| formula | space group | functional | remark | result |
|---|---|---|---|---|
| α-Mg2V2O7 | - | r²SCAN | - | unit cell volume (44 atoms) 514.8 Å³ |
| Rb3Co(NO3)Cl4 | Pnma | r2SCAN+U | - | conventional cell volume (Z = 4) 1186 Å³; volume per atom 24.71 Å³ |
| B3As2Sb | I-4m2 | PET-OMat-S (machine-learned potential) | - | unit-cell volume (Z = 2) 185.0 Å³ |
| KBiS2 | R-3m | PBE | - | volume of the unit cell (hexagonal axes, 12 atoms) 334.4 Å³ |
| TlAl(BO3)2 | R-3 | r²SCAN | - | volume of the unit cell (hexagonal axes) 287.1 Å³; number of atoms in the cell 30 |
| GeSbTe3 | Cm | rev-vdW-DF2 | - | conventional cell volume 300.4 Å³; number of atoms in the cell 10 |
| Sc2H3Cl2 | R-3m | r2SCAN+rVV10 | - | volume of the conventional unit cell (hexagonal axes) 274.1 Å³; number of formula units Z 3 |
| NbPt2Ag | P4/mmm | mBEEF | - | cell volume 63.89 Å³; number of formula units Z 1; volume per atom 15.97 Å³ |
| PTaC2 | R3m | PBE+D3(BJ) | - | cell volume V (hexagonal axes, Z = 3) 138.3 Å³ |
| CaRu2Ge2 | I4/mmm | PBEsol | - | unit-cell volume (Z = 2) 177.4 Å³; volume per atom 17.74 Å³ |
| InHfPSe6 | C2/m | r2SCAN+rVV10 | - | conventional cell volume 1904 Å³; number of formula units Z 8 |
| TiNbCuRuAl4 | P-4m2 | PBE | - | unit-cell volume (16 atoms) 243.7 Å³; volume per atom 15.23 Å³ |
| Lu3Ni2TaO9 | Cc | r2SCAN+U | - | volume of the conventional unit cell 745.8 Å³; number of formula units Z 4 |
| SrCaRh3Mg | R3m | BEEF-vdW | - | cell volume (hexagonal axes, 18 atoms) 362.6 Å³ |
| Sr2PdC6H3 | P-3c1 | r2SCAN+rVV10 | - | unit-cell volume 289.7 Å³; number of atoms in the cell 24 |
| Ba2Sr3Mn5O15 | P4/mmm | r2SCAN+U | - | cell volume 283.8 Å³; number of formula units Z 1; volume per atom 11.35 Å³ |
| Pb3HgS2Se2 | R3m | SevenNet-0 (machine-learned potential) | - | conventional cell volume (hexagonal axes, Z = 3) 840.8 Å³ |
| Ru6Al4CuNi | P3m1 | r²SCAN | - | volume of the unit cell 162.5 Å³; number of atoms in the cell 12; volume per atom 13.54 Å³ |
| RbTlMg2F6 | Fm-3m | r2SCAN0 | - | unit cell volume 531.2 Å³; number of formula units Z 4 |
| Na3LuBrCl5 | P1 | r²SCAN | - | volume of the unit cell (10 atoms) 266.6 Å³ |
| Ga4P2AsSb | P-42m | MS2 | - | unit cell volume 184.7 Å³; number of atoms in the cell 8 |
| Hf11C8Cl6 | P3m1 | r²SCAN | - | volume of the unit cell (25 atoms) 400.3 Å³; volume per atom 16.01 Å³ |
| MnCu5Al | P4/mmm | HSE06 | not the ground state | cell volume 98.98 Å³; number of atoms in the cell 7 |
| CsLi2Br3 | P-4m2 | r2SCAN+SOC | - | unit cell volume 180.2 Å³; number of formula units Z 1 |